amorphous In81Zn19 oxide / r²SCAN+rVV10 (remark: a learned potential made the glass) / dielectric constant (electronic part): 4.57 / εs: 16.5
IO2F (space group #19), mobile holes (h⁺) / HSE06+SOC / S (900 K, doping 1e+18 cm⁻³): 789 uV/K / S (900 K, doping 1e+19 cm⁻³): 591 uV/K / S (900 K, doping 1e+20 cm⁻³): 393 uV/K / S (900 K, doping 1e+21 cm⁻³): 198 uV/K
Ca-Sc-Pd-Zn compound CaSc2Pd4Zn (space group #166) / r²SCAN / ε2 at 3 eV excluding the intraband (Drude) term: 8.0 / ε2 at 5 eV excluding the intraband (Drude) term: 8.4
Cu-Au-Zn compound Cu12Au3Zn (space group #123) / r²SCAN / ε2 at 0.5 eV excluding the intraband (Drude) term: 74 / ε2 at 0.75 eV excluding the intraband (Drude) term: 21 / ε2 at 1 eV excluding the intraband (Drude) term: 8.9 / ε2 at 1.25 eV excluding the intraband (Drude) term: 4.3 / ε2 at 1.5 eV excluding the intraband (Drude) term: 2.5 / ε2 at 2 eV excluding the intraband (Drude) term: 6.7